1. ScLiO₂ [#141], Sc self-interstitial: r2SCAN with HSE06 band edges (remark: further charges may be stable) no. of unpaired electrons for defect charge +3 0.00, no. of unpaired electrons for defect charge +2 1, no. of unpaired electrons for defect charge +1 2, no. of unpaired electrons for defect charge 0 3
2. GaCdAsS [#160], vanadium atom occupying a Ga lattice site: r2SCAN with HSE06 band edges (remark: further charges may be stable) no. of unpaired electrons for defect charge +1 1, no. of unpaired electrons for defect charge 0 2
3. Pt₃Ta₂Se₈ [#55], F atom occupying a Se lattice site, site multiplicity 4, Wyckoff letter h, frac. coords 0.07 0.37 0.5: r2SCAN with HSE06 band edges no. of unpaired electrons for defect charge +1 0.00, no. of unpaired electrons for defect charge 0 1, no. of unpaired electrons for defect charge -1 0.00
4. NbLaBa₂O₆ [#12], vacancy on the Nb sublattice: r2SCAN with HSE06 band edges no. of unpaired electrons for defect charge +3 0.00, no. of unpaired electrons for defect charge +2 1, no. of unpaired electrons for defect charge +1 0.00, no. of unpaired electrons for defect charge -1 0.00, no. of unpaired electrons for defect charge -3 0.00
5. inverse spinel Ga₂MgO₄ [#91], Zn atom occupying a Ga lattice site, 4c (0.25, 0.25, 0.38): r2SCAN with HSE06 band edges (remark: further charges may be stable) no. of unpaired electrons for defect charge 0 1, no. of unpaired electrons for defect charge -1 0.00
6. ScSiSe3 [R-3], Sc vacancy: r2SCAN+rVV10 with HSE06 band edges no. of unpaired electrons for defect charge 0 1, no. of unpaired electrons for defect charge -1 0.00, no. of unpaired electrons for defect charge -2 1, no. of unpaired electrons for defect charge -3 0.00
7. cation-ordered rock-salt NbLi₃O₄, Cl atom occupying an O lattice site, 24g site at (0.12, 0.12, 0.64): r2SCAN with HSE06 band edges no. of unpaired electrons for defect charge +1 0.00, no. of unpaired electrons for defect charge 0 1, no. of unpaired electrons for defect charge -1 0.00
8. cubic perovskite CsCaF3 [Pm-3m], interstitial F: r2SCAN with HSE06 band edges no. of unpaired electrons for defect charge 0 1, no. of unpaired electrons for defect charge -1 0.00
9. RhF₃ [#167], vacancy on the F sublattice: r2SCAN with HSE06 band edges no. of unpaired electrons for defect charge +1 0.00, no. of unpaired electrons for defect charge 0 1, no. of unpaired electrons for defect charge -1 0.00
10. InSbO₄ [#14], antisite In on the Sb sublattice: r2SCAN with HSE06 band edges (remark: further charges may be stable) no. of unpaired electrons for defect charge 0 0.00, no. of unpaired electrons for defect charge -1 1, no. of unpaired electrons for defect charge -2 0.00
11. AlYSr₂Te₅ [#36], antisite Sr on the Y sublattice: r2SCAN+rVV10 with HSE06 band edges (remark: further charges may be stable) no. of unpaired electrons for defect charge 0 1, no. of unpaired electrons for defect charge -1 0.00
12. BeCd₃S₄ [#121], Ni atom occupying a Cd lattice site, Wyckoff position 2a (0, 0, 0): r2SCAN with HSE06 band edges no. of unpaired electrons for defect charge +1 3, no. of unpaired electrons for defect charge 0 2, no. of unpaired electrons for defect charge -1 1